Simulation summary

Q: What does r2SCAN meta-GGA give for MnP-type PdSi (space group Pnma, orthorhombic) (at 600 K) (remark: metallic, and in good metals electrons carry most of the heat; by r2SCAN, their part is 49 W/(m K) at 300 K; the lattice part leaves out scattering by electrons, so may be too high)?
A: The lattice component of thermal conductivity (κl) is 3.1 W/(m K), the monoisotopic lattice thermal conductivity is 3.1 W/(m K), the lattice thermal conductivity κL for 100 nm grains is 2.4 W/(m K), the phonon thermal diffusivity is 1.1 mm²/s, the CV/V is 2.74 MJ/(m³ K) and the anharmonic linewidth/frequency (heat-capacity-weighted, %) is 3.7.

Task: estimate the r2SCAN+rVV10 result for 1T-PtS₂ (space group P3̄m1, trigonal) (at 600 K).
Answer: lattice component of thermal conductivity (κl) 40 W/(m K), monoisotopic lattice thermal conductivity 41 W/(m K), lattice thermal conductivity κL for 100 nm grains 20 W/(m K), phonon thermal diffusivity 19 mm²/s, CV/V 2.14 MJ/(m³ K) and anharmonic linewidth/frequency (heat-capacity-weighted, %) 0.68

Q: What does r2SCAN meta-GGA give for BaB4S7 (space group Pmn21) (at 600 K)?
A: The a-axis lattice thermal conductivity is 2.3 W/(m K), the κL,b is 3.3 W/(m K) and the lattice thermal conductivity along the c axis is 3.5 W/(m K).

Q: What does r2SCAN meta-GGA give for NaBeAs (space group P6₃/mmc, hexagonal) (at 600 K)?
A: The lattice component of thermal conductivity (κl) is 4.1 W/(m K), the monoisotopic lattice thermal conductivity is 4.1 W/(m K), the lattice thermal conductivity κL for 100 nm grains is 3.3 W/(m K), the phonon thermal diffusivity is 1.9 mm²/s, the CV/V is 2.12 MJ/(m³ K) and the anharmonic linewidth/frequency (heat-capacity-weighted, %) is 3.4.

Q: What does r2SCAN+rVV10 give for CdSnSbAs (space group I2₁2₁2₁, orthorhombic) (at 600 K)?
A: The lattice component of thermal conductivity (κl) is 2.0 W/(m K), the monoisotopic lattice thermal conductivity is 2.0 W/(m K), the lattice thermal conductivity κL for 100 nm grains is 1.2 W/(m K), the phonon thermal diffusivity is 1.5 mm²/s, the CV/V is 1.32 MJ/(m³ K) and the anharmonic linewidth/frequency (heat-capacity-weighted, %) is 4.2.

Task: estimate the r2SCAN meta-GGA result for pyrochlore Nd₂Tc₂O₇ (at 600 K).
Answer: lattice component of thermal conductivity (κl) 2.3 W/(m K), monoisotopic lattice thermal conductivity 2.3 W/(m K), lattice thermal conductivity κL for 100 nm grains 1.8 W/(m K), phonon thermal diffusivity 0.76 mm²/s, CV/V 2.99 MJ/(m³ K) and anharmonic linewidth/frequency (heat-capacity-weighted, %) 6.9

Q: What does r2SCAN+U give for MnFe₂Sb₂(PO₄)₆ (space group R3̄, rhombohedral) (at 300 K)?
A: The a-axis lattice thermal conductivity is 1.2 W/(m K), the κL,b is 1.2 W/(m K) and the lattice thermal conductivity along the c axis is 1.2 W/(m K).

Task: estimate the r2SCAN+rVV10 result for PtAsS4 (space group C2/m) (at 600 K) (remark: metallic, and in good metals electrons carry most of the heat; the lattice part leaves out scattering by electrons, so may be too high).
Answer: lattice component of thermal conductivity (κl) 3.5 W/(m K), monoisotopic lattice thermal conductivity 3.5 W/(m K), lattice thermal conductivity κL for 100 nm grains 2.9 W/(m K), phonon thermal diffusivity 1.7 mm²/s, CV/V 2.03 MJ/(m³ K) and anharmonic linewidth/frequency (heat-capacity-weighted, %) 5.0

Task: estimate the r2SCAN+rVV10 result for Rb4CaBr6 (space group R-3c) (at 300 K).
Answer: lattice component of thermal conductivity (κl) 0.38 W/(m K), monoisotopic lattice thermal conductivity 0.38 W/(m K), lattice thermal conductivity κL for 100 nm grains 0.35 W/(m K), phonon thermal diffusivity 0.34 mm²/s, CV/V 1.11 MJ/(m³ K) and anharmonic linewidth/frequency (heat-capacity-weighted, %) 5.4

Q: What does r2SCAN+rVV10 give for ordered Ba₃As₀.₅P₁.₅ (space group R3, rhombohedral) (at 600 K)?
A: The a-axis lattice thermal conductivity is 0.62 W/(m K), the κL,b is 0.62 W/(m K) and the lattice thermal conductivity along the c axis is 0.67 W/(m K).

Task: estimate the r2SCAN meta-GGA result for La₂Al₂GeS₈ (space group Cmc2₁, orthorhombic) (at 300 K).
Answer: lattice component of thermal conductivity (κl) 1.9 W/(m K), monoisotopic lattice thermal conductivity 1.9 W/(m K), lattice thermal conductivity κL for 100 nm grains 1.3 W/(m K), phonon thermal diffusivity 1.2 mm²/s, CV/V 1.60 MJ/(m³ K) and anharmonic linewidth/frequency (heat-capacity-weighted, %) 1.7

Task: estimate the r2SCAN meta-GGA result for Y₅Ru₂O₁₂ (space group C2/m, monoclinic) (at 300 K).
Answer: a-axis lattice thermal conductivity 9.5 W/(m K), κL,b 14 W/(m K) and lattice thermal conductivity along the c axis 8.2 W/(m K)

Task: estimate the r2SCAN meta-GGA result for K3Cu3P2 (space group R-3m) (at 300 K).
Answer: lattice component of thermal conductivity (κl) 1.2 W/(m K), monoisotopic lattice thermal conductivity 1.2 W/(m K), lattice thermal conductivity κL for 100 nm grains 1.0 W/(m K), phonon thermal diffusivity 0.70 mm²/s, CV/V 1.69 MJ/(m³ K) and anharmonic linewidth/frequency (heat-capacity-weighted, %) 3.7

Task: estimate the r2SCAN+U+rVV10 result for low-temperature CrI₃ (at 300 K).
Answer: a-axis lattice thermal conductivity 3.3 W/(m K), κL,b 3.3 W/(m K) and lattice thermal conductivity along the c axis 0.63 W/(m K)

Task: estimate the r2SCAN+rVV10 result for K₂CuNbS₄ (space group Fddd, orthorhombic) (at 300 K).
Answer: a-axis lattice thermal conductivity 1.6 W/(m K), κL,b 0.61 W/(m K) and lattice thermal conductivity along the c axis 0.48 W/(m K)

Q: What does r2SCAN meta-GGA give for beta-RuP₄ (at 300 K)?
A: The lattice component of thermal conductivity (κl) is 27 W/(m K), the monoisotopic lattice thermal conductivity is 29 W/(m K), the lattice thermal conductivity κL for 100 nm grains is 13 W/(m K), the phonon thermal diffusivity is 13 mm²/s, the CV/V is 2.15 MJ/(m³ K) and the anharmonic linewidth/frequency (heat-capacity-weighted, %) is 0.30.

Task: estimate the r2SCAN meta-GGA result for BeGeAs2 (space group I-42d) (at 300 K).
Answer: a-axis lattice thermal conductivity 46 W/(m K), κL,b 46 W/(m K) and lattice thermal conductivity along the c axis 45 W/(m K)

Q: What does r2SCAN meta-GGA give for ZnMnAl₄Se₈ (space group C2, monoclinic) (at 600 K)?
A: The lattice component of thermal conductivity (κl) is 3.2 W/(m K), the monoisotopic lattice thermal conductivity is 3.3 W/(m K), the lattice thermal conductivity κL for 100 nm grains is 2.1 W/(m K), the phonon thermal diffusivity is 2.0 mm²/s, the CV/V is 1.64 MJ/(m³ K) and the anharmonic linewidth/frequency (heat-capacity-weighted, %) is 1.9.

Q: What does r2SCAN+rVV10 give for Ba8SrSb6 (space group R-3) (at 300 K)?
A: The lattice component of thermal conductivity (κl) is 1.0 W/(m K), the monoisotopic lattice thermal conductivity is 1.0 W/(m K), the lattice thermal conductivity κL for 100 nm grains is 0.72 W/(m K), the phonon thermal diffusivity is 1.1 mm²/s, the CV/V is 0.94 MJ/(m³ K) and the anharmonic linewidth/frequency (heat-capacity-weighted, %) is 3.3.

Q: What does r2SCAN+rVV10 give for AgGaGeSe₄ (space group I4̄, tetragonal) (at 300 K)?
A: The lattice component of thermal conductivity (κl) is 2.1 W/(m K), the monoisotopic lattice thermal conductivity is 2.1 W/(m K), the lattice thermal conductivity κL for 100 nm grains is 1.3 W/(m K), the phonon thermal diffusivity is 1.3 mm²/s, the CV/V is 1.55 MJ/(m³ K) and the anharmonic linewidth/frequency (heat-capacity-weighted, %) is 2.1.

Task: estimate the r2SCAN meta-GGA result for Ba3Ga3NbSi2O14 (space group P321) (at 600 K).
Answer: lattice component of thermal conductivity (κl) 1.6 W/(m K), monoisotopic lattice thermal conductivity 1.6 W/(m K), lattice thermal conductivity κL for 100 nm grains 1.4 W/(m K), phonon thermal diffusivity 0.62 mm²/s, CV/V 2.64 MJ/(m³ K) and anharmonic linewidth/frequency (heat-capacity-weighted, %) 5.6

Task: estimate the r2SCAN meta-GGA result for Sr₂SnO(PO₄)₂ (space group C2/c, monoclinic) (at 300 K).
Answer: lattice component of thermal conductivity (κl) 1.8 W/(m K), monoisotopic lattice thermal conductivity 1.8 W/(m K), lattice thermal conductivity κL for 100 nm grains 1.6 W/(m K), phonon thermal diffusivity 0.78 mm²/s, CV/V 2.26 MJ/(m³ K) and anharmonic linewidth/frequency (heat-capacity-weighted, %) 3.0

Task: estimate the r2SCAN meta-GGA result for Mg₄B₆O₁₂S (space group I4̄3m, cubic) (at 600 K).
Answer: lattice component of thermal conductivity (κl) 8.5 W/(m K), monoisotopic lattice thermal conductivity 8.6 W/(m K), lattice thermal conductivity κL for 100 nm grains 5.9 W/(m K), phonon thermal diffusivity 2.5 mm²/s, CV/V 3.47 MJ/(m³ K) and anharmonic linewidth/frequency (heat-capacity-weighted, %) 2.4

Q: What does r2SCAN meta-GGA give for Cu6TiMoSe8 (space group P-42m) (at 300 K)?
A: The a-axis lattice thermal conductivity is 5.1 W/(m K), the κL,b is 5.1 W/(m K) and the lattice thermal conductivity along the c axis is 5.3 W/(m K).

Q: What does r2SCAN meta-GGA give for SrAlTaO₅ (space group C2/c, monoclinic) (at 600 K)?
A: The lattice component of thermal conductivity (κl) is 2.4 W/(m K), the monoisotopic lattice thermal conductivity is 2.4 W/(m K), the lattice thermal conductivity κL for 100 nm grains is 2.1 W/(m K), the phonon thermal diffusivity is 0.85 mm²/s, the CV/V is 2.85 MJ/(m³ K) and the anharmonic linewidth/frequency (heat-capacity-weighted, %) is 4.9.

Q: What does r2SCAN+rVV10 give for Cu₄HfTe₄ (space group I4̄2m, tetragonal) (at 600 K)?
A: The lattice component of thermal conductivity (κl) is 1.7 W/(m K), the monoisotopic lattice thermal conductivity is 1.7 W/(m K), the lattice thermal conductivity κL for 100 nm grains is 1.2 W/(m K), the phonon thermal diffusivity is 0.99 mm²/s, the CV/V is 1.70 MJ/(m³ K) and the anharmonic linewidth/frequency (heat-capacity-weighted, %) is 7.8.

Q: What does r2SCAN+rVV10 give for AuPS₂ (space group Pm, monoclinic) (at 600 K)?
A: The lattice component of thermal conductivity (κl) is 4.5 W/(m K), the monoisotopic lattice thermal conductivity is 4.5 W/(m K), the lattice thermal conductivity κL for 100 nm grains is 3.7 W/(m K), the phonon thermal diffusivity is 2.5 mm²/s, the CV/V is 1.82 MJ/(m³ K) and the anharmonic linewidth/frequency (heat-capacity-weighted, %) is 4.5.

Q: What does r2SCAN meta-GGA give for Cu2O(SeO3) (space group P21/c) (at 600 K)?
A: The a-axis lattice thermal conductivity is 2.0 W/(m K), the κL,b is 2.3 W/(m K) and the lattice thermal conductivity along the c axis is 1.7 W/(m K).

Task: estimate the r2SCAN meta-GGA result for KVO₂(SO₄) (space group P2₁2₁2₁, orthorhombic) (at 300 K).
Answer: lattice component of thermal conductivity (κl) 1.0 W/(m K), monoisotopic lattice thermal conductivity 1.0 W/(m K), lattice thermal conductivity κL for 100 nm grains 0.96 W/(m K), phonon thermal diffusivity 0.49 mm²/s and CV/V 2.04 MJ/(m³ K)

Q: What does r2SCAN meta-GGA give for Sr-åkermanite (Sr2MgSi2O7) (space group P-421m) (at 600 K)?
A: The a-axis lattice thermal conductivity is 2.1 W/(m K), the κL,b is 2.1 W/(m K) and the lattice thermal conductivity along the c axis is 1.3 W/(m K).

Q: What does r2SCAN meta-GGA give for Sr2La2O5 (space group Cmce) (at 300 K)?
A: The lattice component of thermal conductivity (κl) is 2.2 W/(m K), the monoisotopic lattice thermal conductivity is 2.2 W/(m K), the lattice thermal conductivity κL for 100 nm grains is 1.8 W/(m K), the phonon thermal diffusivity is 0.94 mm²/s, the CV/V is 2.29 MJ/(m³ K) and the anharmonic linewidth/frequency (heat-capacity-weighted, %) is 4.7.

Q: What does r2SCAN+rVV10 give for Cu₂HgSiTe₂Se₂ (space group Fmm2, orthorhombic) (at 300 K)?
A: The lattice component of thermal conductivity (κl) is 1.1 W/(m K), the monoisotopic lattice thermal conductivity is 1.1 W/(m K), the lattice thermal conductivity κL for 100 nm grains is 0.77 W/(m K), the phonon thermal diffusivity is 0.68 mm²/s, the CV/V is 1.58 MJ/(m³ K) and the anharmonic linewidth/frequency (heat-capacity-weighted, %) is 4.3.